Calculated properties

Q: What does r²SCAN give for Ag2FeO2 (space group P-3m1, No. 164)?
A: The volume of the unit cell (5 atoms) is 66.75 Å³ and the volume per atom is 13.35 Å³.

Task: estimate the r²SCAN result for Cu2Sc2O2SeS (space group P4mm, No. 99).
Answer: volume of the unit cell (8 atoms) 113.1 Å³ and volume per atom 14.14 Å³

Task: estimate the PET-OMat-S (machine-learned potential) result for V5In4 (space group I4/mmm).
Answer: volume of the unit cell (18 atoms) 312.3 Å³ and volume per atom 17.35 Å³

Task: estimate the revPBE result for Ga3PAs2 (space group P3m1, No. 156).
Answer: volume of the unit cell (6 atoms) 142.2 Å³ and volume per atom 23.70 Å³

Task: estimate the r²SCAN result for GaAl2BN4 (space group P2_1, No. 4).
Answer: volume of the unit cell 806.4 Å³ and number of formula units Z 10

Task: estimate the r²SCAN result for La2Au2GeIn (space group P3m1, No. 156).
Answer: volume of the unit cell 151.6 Å³ and number of formula units Z 1

Q: What does r2SCANh give for AgIn8GaAl6O24 (space group P3m1, No. 156)?
A: The volume of the unit cell (40 atoms) is 444.0 Å³.

Q: What does GGA-PBEsol give for Ti3Co3Ge2Si (space group P-62m, No. 189)?
A: The volume of the unit cell (Z = 1) is 117.4 Å³.

Task: estimate the r²SCAN result for NiPtAs4 (space group P21/c).
Answer: volume of the unit cell 204.4 Å³ and number of formula units Z 2

Task: estimate the GGA-PBE result for PbGa2O4 (space group Cc, No. 9).
Answer: volume of the unit cell (Z = 4) 447.0 Å³

Task: estimate the r²SCAN result for TmPt3Si2 (space group Imma).
Answer: volume of the unit cell (Z = 4) 397.4 Å³ and volume per atom 16.56 Å³

Task: estimate the MACE-MPA-0 (machine-learned potential) result for ZrSiO4 (space group Pmmm).
Answer: volume of the unit cell 130.0 Å³ and number of atoms in the cell 12